orthorhombic Pr4Mg5Ge6 in Cmc21 was studied in r2SCAN (remark: 4f moments left out), where its net magnetic moment per f.u. equals 0.00 Bohr magnetons.